{"compound": "GeTaSi2C3Sn", "space_group": "Cm", "method": "r2SCAN", "cell volume (16 atoms) [Å³]": 243.9}
{"compound": "hexagonal Rh2SrGe4", "space_group": "P6_3/mmc, No. 194", "method": "r2SCAN", "cell volume (14 atoms) [Å³]": 268.2}
{"compound": "triclinic Y5LaAsP5", "space_group": "P1, No. 1", "method": "r2SCAN", "cell volume [Å³]": 288.5, "number of atoms in the cell": 12}
{"compound": "Zn5STe4", "space_group": "Imm2", "method": "PBEsol", "cell volume (20 atoms) [Å³]": 520.0}
{"compound": "triclinic CsSeS", "space_group": "P-1, No. 2", "method": "r2SCAN+rVV10", "cell volume (Z = 2) [Å³]": 211.1}
{"compound": "tetragonal ordered Mg0.5Zn0.5O", "space_group": "P4/mmm, No. 123", "method": "PBEsol", "cell volume [Å³]": 38.16, "number of atoms in the cell": 4, "volume per atom [Å³]": 9.541}
{"compound": "triclinic K3Sb4O13B", "space_group": "P-1, No. 2", "method": "r2SCAN", "cell volume (Z = 2) [Å³]": 602.7}
{"compound": "tetragonal V2LuYO8", "space_group": "I-4m2, No. 119", "method": "MS0", "cell volume (Z = 2) [Å³]": 315.6}
{"compound": "monoclinic Ir10ReMn", "space_group": "C2/m, No. 12", "method": "PBEsol", "remark": "doubtful: it relaxed to a cell whose proportions differ from the given one's by over 8%", "cell volume (Z = 2) [Å³]": 333.1, "volume per atom [Å³]": 13.88}
{"compound": "tetragonal Cu3Pt4Co", "space_group": "I4/mmm, No. 139", "method": "PBEsol", "cell volume [Å³]": 211.4, "number of formula units Z": 2, "volume per atom [Å³]": 13.21}
{"compound": "orthorhombic Pt4Tm5", "space_group": "Pnma, No. 62", "method": "r2SCAN", "cell volume (36 atoms) [Å³]": 784.4}
{"compound": "tetragonal Li2AuPSe4", "space_group": "I-42m, No. 121", "method": "HSE06", "cell volume (16 atoms) [Å³]": 367.4, "volume per atom [Å³]": 22.96}
{"compound": "rhombohedral NiPdF6", "space_group": "R-3, No. 148", "method": "PBEsol", "cell volume (hexagonal axes) [Å³]": 280.5, "number of formula units Z": 3}
{"compound": "orthorhombic W7Ni3O20", "space_group": "Cmmm, No. 65", "method": "r2SCAN", "cell volume (60 atoms) [Å³]": 644.4}
{"compound": "monoclinic ZnCdPbSn2Se5", "space_group": "Cm, No. 8", "method": "PBE", "cell volume (20 atoms) [Å³]": 531.7, "volume per atom [Å³]": 26.59}
{"compound": "Pu5Pb4", "space_group": "P63/mcm", "method": "r2SCAN", "cell volume [Å³]": 523.1, "number of formula units Z": 2}
{"compound": "hexagonal GaNiV", "space_group": "P-62m, No. 189", "method": "r2SCAN", "cell volume [Å³]": 114.8, "number of formula units Z": 3, "volume per atom [Å³]": 12.76}
{"compound": "Sr2MnWO6", "space_group": "I4/m", "method": "r2SCAN", "remark": "not the ground state", "cell volume [Å³]": 256.9, "number of formula units Z": 2}
{"compound": "monoclinic LaYS3 (lanthanum yttrium sulfide)", "space_group": "P2_1/m, No. 11", "method": "r2SCAN", "cell volume [Å³]": 957.6, "number of formula units Z": 8}
{"compound": "rhombohedral Ti2BiKO6", "space_group": "R3, No. 146", "method": "HSE06", "cell volume (hexagonal axes) [Å³]": 371.4, "number of formula units Z": 3}
{"compound": "tetragonal PbCdO2", "space_group": "P4mm, No. 99", "method": "MACE-MPA-0+D3(BJ) (machine-learned potential)", "cell volume [Å³]": 71.47, "number of formula units Z": 1}
{"compound": "trigonal Mg2SrP2O8", "space_group": "P-3, No. 147", "method": "PBEsol", "cell volume [Å³]": 185.9, "number of atoms in the cell": 13}
{"compound": "trigonal ordered SnS0.75Se0.25Te", "space_group": "P3m1, No. 156", "method": "r2SCAN+rVV10", "cell volume [Å³]": 334.6, "number of atoms in the cell": 12, "volume per atom [Å³]": 27.88}
{"compound": "orthorhombic Mn2SrBaAs4", "space_group": "Pmn2_1, No. 31", "method": "r2SCAN", "cell volume [Å³]": 393.1, "number of formula units Z": 2, "volume per atom [Å³]": 24.57}